First-principles data

At the GGA-PBE level, Ba2O3 (I41md) shows a cell volume of 395.1 Å³ and a number of atoms in the cell of 20.
According to PET-OMat-S (machine-learned potential), MnPdNiGa (I-4m2, no. 119) has a cell volume of 107.6 Å³ and a number of atoms in the cell of 8.